Ca5Al2P6 in Pbam, self-trapped electron by r2SCAN meta-GGA => polaron self-trapping energy 0.14 eV, energy level below the conduction band minimum 0.77 eV, lattice distortion energy 0.63 eV
orthorhombic LiWSb2O8 in Cmmm by r2SCAN+U => net spin moment 0.0 μ_B/atom
monoclinic Cu2CdSiSeS3 in Cm by r2SCAN meta-GGA => dimensionless Fröhlich coupling strength for electrons 0.386, Eb (electron polaron) 12 meV, electron polaron mass 0.21 m₀, hole Fröhlich coupling constant 0.851, binding energy of the hole polaron 26 meV, effective mass of the hole polaron 0.97 m₀
stephanite (Ag5SbS4), holes by HSE06 + SOC => 900 K Seebeck coefficient when doped to 1e+18 carriers per cubic centimeter 724 uV/K, 900 K Seebeck coefficient when doped to 1e+19 carriers per cubic centimeter 526 uV/K, 900 K Seebeck coefficient when doped to 1e+20 carriers per cubic centimeter 330 uV/K, 900 K Seebeck coefficient when doped to 1e+21 carriers per cubic centimeter 142 uV/K